Calculated properties

* TaRh3 (space group P63/mmc), on the lattice of TaCo3: SevenNet-0 (machine-learned potential) B0 1265 GPa
* CoSb2-type IrN₂: DFT (r2SCAN) energy above hull (E_hull) 323 meV/atom, atomisation energy per atom 5.26 eV atom⁻¹, ρ_calc 13.31 g/cc, DFT+SOC formation energy 0.313 eV atom⁻¹
* WMoSi₂C₄ (space group P3m1, trigonal): SevenNet-0 (machine-learned potential) lowest zone-centre optic mode frequency (negative when imaginary) 37.11 1/cm
* Sc₃Rh₄Zn (space group R3̄m, rhombohedral): DFT (r2SCAN) minimum Sc–Rh interatomic distance 2.62 Å, minimum Rh–Zn interatomic distance 2.71 Å
* BaGa₂O₄ (space group Ama2, orthorhombic): DFT (r2SCAN) electron effective mass mn* (density of states) 0.39 mₑ, effective density of states in the conduction band at 300 K 6.1e+18 cm^-3, energy difference between the first and second conduction bands 1.79 eV, hole effective mass 3.1 mₑ, mdh* 4.4 mₑ, Nv at 300 K 2.3e+20 cm^-3
* NbVSe4 (space group P2/m): r2SCAN+rVV10 modulus of rigidity (G) 20.7 GPa, Young's modulus 52.3 GPa, Poisson coefficient 0.26, ρ_calc 5.77 g/cc, bulk modulus B 32.8 GPa, universal elastic anisotropy index 5.0
* Hf2TaVGe2 (space group Immm): DFT (r2SCAN) occupation n_4s per Ge atom 1.3, centre of gravity of the occupied Ge 4s states with respect to the Fermi energy -9.48 eV, occupation n_4p per Ge atom 3.1, centre of gravity of the occupied Ge 4p states with respect to the Fermi energy -3.36 eV
* KZnCrTe₃ (space group P2₁/m, monoclinic): r2SCAN+rVV10 energy above hull (E_hull) 25 meV/atom, atomisation energy per atom 3.00 eV atom⁻¹, ρ_calc 5.06 g/cc, DFT+SOC formation energy -0.685 eV atom⁻¹
* Sc₂TiO₅ (space group Cmc2₁, orthorhombic): an optimally tuned hybrid computed band-gap energy 5.61 eV
* Nb2SnC MAX phase (space group P63/mmc): DFT-PBE B0 162 GPa [experiment: bulk modulus = 180 GPa (MAX phase)]
* groutite (MnO(OH)): hybrid DFT (HSE06) size of the largest magnetic moment inside any manganese atomic sphere 3.31 Bohr magnetons
* Rb2CuBr4 (space group P4/mmm): r2SCAN+rVV10 shifted to the HSE06 gap computed excess of the optical onset over the energy gap 0.05 eV, absorption threshold for vertical transitions at α = 10 μm⁻¹ 2.27 eV, coefficient of direct absorption for 589 nm light 0.00 per μm, ideal solar conversion efficiency of a 0.5 micron thick PV cell without phonon-assisted absorption 12.4 %